Ca4PNSe (space group Cmcm) by r2SCAN => B0 60 GPa
CaInPd (space group Pnma) by r2SCAN => B0 68 GPa
CuGaHg₂Se₄ (space group I-42m) by HSE06 => calculated minimum vertical gap between the valence and conduction bands 0.48 eV
Ce₃GeNaS₇ (space group P6₃), at T = 600 K by r2SCAN => third-order anharmonic force in classically sampled thermal configurations as a percent of the harmonic force 25, four-phonon share of heat-carrying phonon scattering in per cent 8, coherence contribution to lattice thermal conductivity in percent 25
ZnTiN₂ (zinc titanium nitride) (space group I-42d) by r2SCAN => V/N 12.0 Å^3/atom
ZnInGaO₄ (indium gallium zinc oxide) (space group R3m) by strained cells' stresses (r2SCAN) => longitudinal elastic constant cl (input to AMSET) 264 GPa
theta-Al₁₃Fe₄ by r2SCAN+rVV10 => ΔEf -0.21 eV per atom
Cl₁₂Cs₄CuP₂ (space group C2/m) by r2SCAN+rVV10 => effective mass of electrons 7.00 mₑ
Br₆CaCeRb (space group P-31c) by HSE06 => calculated minimum vertical gap between the valence and conduction bands 4.82 eV
C₁₄H₁₃NO₂ (space group P-1) by r2SCAN+rVV10 => electric field gradient Vzz at N -8.41 ×10²¹ V/m², (Vxx − Vyy)/Vzz at the N site 0.41, size of the N NMR quadrupolar coupling CQ 4.16 MHz, highest N NQR frequency 3.54 MHz
C₂H₁₀Cl₂N₂O (space group P2₁/c) by r2SCAN+rVV10 shifted to the HSE06 gap => n (λ = 589 nm, E at 26° to c) 1.65, b-axis refractive index at 589 nm 1.67, 589 nm refractive index along an indicatrix axis inclined at 39° to a 1.68
Ba₂CaO₆Se (space group Fm-3m), electrons in the conduction band by r2SCAN + spin-orbit coupling => Seebeck coefficient S at T = 600 K and doping concentration 1e+18 cm⁻³ -511 μV/K, Seebeck coefficient S at T = 600 K and doping concentration 1e+19 cm⁻³ -315 μV/K, Seebeck coefficient S at T = 600 K and doping concentration 1e+20 cm⁻³ -143 μV/K, Seebeck coefficient S at T = 600 K and doping concentration 1e+21 cm⁻³ -84 μV/K
Ba₃PbS₆U (space group R-3c) by r2SCAN+rVV10 => density of states effective mass for electrons 16 mₑ, effective density of states in the conduction band at room temperature 1.6e+21 per cm³, energy difference from the first conduction band to the next with the same spin 0.00 eV, density-of-states mass md* for holes 16 mₑ, VB effective density of states at room temperature 1.6e+21 per cm³, energy offset ΔE to the next same-spin valence band 0.00 eV
Hg₅O₁₀Re₂ (space group P2₁/c) by r2SCAN+rVV10 => elastic modulus c44 14.1 GPa, elastic modulus c55 22.2 GPa, elastic modulus c66 16.3 GPa, elastic modulus c15 10.0 GPa, elastic modulus c25 17.4 GPa, elastic modulus c35 5.4 GPa
Mo₂Nb (space group Cmme) by PBEsol => longitudinal sound velocity vl (polycrystalline) 6.170 km/s, polycrystalline transverse sound velocity 3.164 km/s, Debye temperature derived from elastic moduli 418.8 K
Ca₃N₃Ta (space group Cmcm) by r2SCAN shifted to the HSE06 gap => long-wavelength limit of the optical refractive index n∞ 3.04, ε∞ 9.23, birefringence in the long-wavelength limit 1.638, birefringence at 589 nm 1.533, threshold energy for direct absorption of 1 per micrometer 1.19 eV
C₄NiTi₆ (space group Cmcm) by r2SCAN => bare Drude plasma energy 2.81 eV, minimum unscreened plasma energy over polarizations 1.60 eV, lowest plasmon energy ħω_pl 11.73 eV, solar absorptance at zero transmittance 47 %, visible light transmittance of a 10 nm film 27 %, width of the photon-energy range with hyperbolic dispersion 0.00 eV
C₂₀H₁₃I (space group R-3) by r2SCAN+rVV10 => calculated bandgap energy 3.26 eV
monoclinic lead tellurite by r2SCAN => Pb 6s PDOS per atom integrated over occupied states 1.9, DOS-weighted average of E − E_VBM over occupied Pb 6s states -5.23 eV, Pb 6p PDOS per atom integrated over occupied states 1.0, DOS-weighted average of E − E_VBM over occupied Pb 6p states -2.79 eV, Te 5s PDOS per atom integrated over occupied states 1.3, DOS-weighted average of E − E_VBM over occupied Te 5s states -8.12 eV
KH₄C₂PO₆ (space group P2₁) by r2SCAN => average atomic basin volume of potassium from Bader analysis 20.2 Å^3, average atomic basin volume of hydrogen from Bader analysis 3.5 Å^3, average atomic basin volume of carbon from Bader analysis 6.3 Å^3, average atomic basin volume of phosphorus from Bader analysis 2.9 Å^3, average atomic basin volume of oxygen from Bader analysis 17.2 Å^3
hexagonal hafnium(10-10)/monoclinic barium orthotitanate (010) contact by r2SCAN+rVV10 with HSE06 band edges (remark: this method failed a lab check: a barrier's change between two metals on one substrate) => electron barrier height 1.05 eV, hole barrier height 4.72 eV
MgNi₄Si₆ (space group I-42m) by r2SCAN => real dielectric function ε1(633 nm) 2.1, imaginary part of the dielectric constant at a wavelength of 633 nm 12
CdPb₂S₃ (space group Immm) by HSE06 => calculated direct band gap 1.797 eV, mh* (harmonic average over directions) 0.293 mₑ
BiMg₅Rh₄ (space group P4/mmm) by r2SCAN => V/N 16.9 Å^3/atom
LaLuAsBi (space group R3m), +3% biaxial strain in the (0001) plane, other dimensions held by r2SCAN => avg. NN distance rNN 3.080 Å, shortest Bi–neighbor distance in the first coordination shell 3.149 Å, d_max from Bi to its first coordination shell 3.330 Å
C₂InSnV₄ (space group P-6m2) by AM05 (remark: doubtful: the average over energy may be far from the value at the Fermi level itself, and can even change the other way) => N(E) within ~0.2 eV of EF 0.761 states/eV per atom
Ba₂P₂O₇ (barium pyrophosphate) (space group Amm2) by r2SCAN shifted to the HSE06 gap => long-wavelength limit of the optical refractive index n∞ 1.62, ε∞ 2.62, refractive index at 589 nm 1.63, birefringence in the long-wavelength limit 0.011, birefringence at 589 nm 0.011, Abbe no. 73
GeLa₂Rh₄Si₃ (space group P-4m2) by r2SCAN => bare Drude plasma energy 4.10 eV, minimum unscreened plasma energy over polarizations 2.02 eV, lowest plasmon energy ħω_pl 15.99 eV, Q_LSP (−ε′/ε″) at 633 nm 0.26, solar absorptance at zero transmittance 42 %, visible light transmittance of a 10 nm film 37 %
ordered BCl₁.₅I₁.₅ (space group Pm), under 3 GPa pressure by G0W0+BSE => binding energy Eb of the lowest-energy direct exciton 1.442 eV, lowest dipole-allowed exciton energy 4.531 eV, refractive index at 589 nm including excitonic effects 1.955
Cd₂PSb₃Sn₂ (space group C2) by r2SCAN+rVV10 => DOS-weighted average of E − E_VBM over occupied Sb 5s states -9.30 eV, Sb 5p PDOS per atom integrated over occupied states 3.8, DOS-weighted average of E − E_VBM over occupied Sb 5p states -2.43 eV, P 3p PDOS per atom integrated over occupied states 4.1, DOS-weighted average of E − E_VBM over occupied P 3p states -3.09 eV
As₃KO₁₂Sn₂ (space group R-3c) by r2SCAN => mh (∥ ab) 2.6 mₑ, c-axis hole effective mass 7.6 mₑ
FLa₄P₃ (space group Cmmm) by r2SCAN+rVV10 => B0 71 GPa